crystal	symmetry	functional	result
NaInTe2	I4/mcm	AM05	cell volume 494.4 Å³; number of atoms in the cell 16
CrGa2N3	C2/m, monoclinic	PET-OMat-S (machine-learned potential)	cell volume 115.6 Å³; number of formula units Z 2